Simulation summary

Calculations on LuY7O12 [I212121] (at 600 K) with DFT-r2SCAN yield a cutoff frequency for 50% of the phonon heat transport in 100 nm grains of 67 cm⁻¹ and a cutoff frequency for 90% of the phonon heat transport in 100 nm grains of 161 cm⁻¹.
Calculations on V4CoSe8 (vanadium cobalt selenide) [C2/m] (using the Ti4CoSe8 cell parameters) with HISS yield a theoretical band gap of 0.00 eV.
Calculations on Cu2As (copper arsenide) [P4/nmm] with DFT-r2SCAN yield an electron-phonon coupling parameter λ_ep of 0.42, a share of the total EPC constant due to the three lowest-frequency phonon branches of 34 %, a superconducting critical temperature T_c of 0.31 K, a T_c (anisotropic) of 0.32 K, a superconducting transition temperature from the McMillan formula of 0.37 K and an Allen-Dynes superconducting critical temperature of 0.37 K.
Calculations on NiCo2Mn3(PO4)6 [P1] with r2SCAN+U yield a volume scaling exponent of the magnetic moment of 0.35 and a bulk modulus (K) of 128 GPa.